Within SevenNet-l3i5 (machine-learned potential), O₆RuSr₂Zr (space group P4/mmm, No. 123) is found to have a volume of the unit cell of 136.4 Å³, a number of atoms in the cell of 10 and a volume per atom of 13.64 Å³.

Within r2SCAN, GaAlSb2 (space group Pmm2) is found to have a volume of the unit cell of 583.2 Å³ and a number of formula units Z of 5.

GaPt₂Sc (space group I4̄m2, No. 119) was studied in PBEsol, where its volume of the unit cell (8 atoms) equals 125.5 Å³.

Within r2SCAN, CoSc₂Zr (space group Pnma, No. 62) is found to have a unit-cell volume of 322.7 Å³ and a number of formula units Z of 4.

Within r²SCAN+rVV10, RbAgCuF6 (space group C2/c) is found to have a cell volume of 533.2 Å³ and a number of formula units Z of 4.

Ca₄O₇V₂ (space group Cmce, No. 64) was studied in PBE+U, where its unit-cell volume (52 atoms) equals 682.8 Å³.

Within r2SCAN, Ni₆Ti₅Zn (space group Immm, No. 71) is found to have a unit cell volume (Z = 2) of 316.1 Å³.

Within r2SCAN, Au₂Ba₃O₆ (space group I4/mmm, No. 139) is found to have a unit cell volume (22 atoms) of 372.5 Å³.

Within AM05, LuNi₂ Laves phase (space group Fd3̄m, No. 227) is found to have a conventional cell volume of 338.5 Å³ and a number of formula units Z of 8.

Cd₂PbRb₂S₄ (space group C2/m, No. 12) was studied in HISS, where its cell volume V equals 514.1 Å³, its number of formula units Z equals 2 and its volume per atom equals 28.56 Å³.

CHf₂N₆Zr₅ (space group Cm, No. 8) was studied in PBEsol, where its unit-cell volume equals 330.7 Å³ and its number of formula units Z equals 2.

Within r2SCAN, BiCa₂K₃O₆ (space group C2/m, No. 12) is found to have a cell volume V (24 atoms) of 377.8 Å³ and a volume per atom of 15.74 Å³.

Within r2SCAN, Co₃MnSi₄ (space group R3, No. 146) is found to have a conventional cell volume (hexagonal axes) of 258.7 Å³, a number of atoms in the cell of 24 and a volume per atom of 10.78 Å³.

Within BEEF-vdW, TaWS4 (space group P-6m2) is found to have a unit cell volume (Z = 1) of 121.2 Å³.

Ag₃Al₃Ti₂ (space group Pmmm, No. 47) was studied in PBEsol, where its unit cell volume equals 128.4 Å³ and its number of formula units Z equals 1.

Hf₂O₈SiZr (space group I4̄, No. 82) was studied in PBEsol, where its cell volume equals 252.5 Å³ and its number of atoms in the cell equals 24.

Within r2SCAN, Co₃Ge₂ (space group C2/m, No. 12) is found to have a unit cell volume of 124.9 Å³ and a number of formula units Z of 2.

Within PBEsol+D3(BJ), HgPbSeTe (space group Pmm2, No. 25) is found to have a unit cell volume of 144.9 Å³ and a number of atoms in the cell of 4.

AgAuMgSn (space group F4̄3m, No. 216) was studied in PBEsol, where its unit cell volume (Z = 4) equals 303.2 Å³.

Li (space group Fm-3m) was studied in PBEsol, where its unit-cell volume (4 atoms) equals 80.19 Å³.

Within r²SCAN+D3(BJ), CTe₂ (space group P4₂/mnm, No. 136) is found to have a unit cell volume of 218.9 Å³, a number of formula units Z of 2 and a volume per atom of 36.49 Å³.

Within HSE06, Ta6MoW4Ir (space group Imm2) is found to have a unit-cell volume (Z = 2) of 397.6 Å³.

Within r2SCAN, Co₃Ti₄W (space group P4/mmm, No. 123) is found to have a cell volume (Z = 1) of 109.4 Å³.

Lu5Tl4B8 (space group R-3m) was studied in r²SCAN+rVV10, where its volume of the unit cell (hexagonal axes, 51 atoms) equals 794.6 Å³.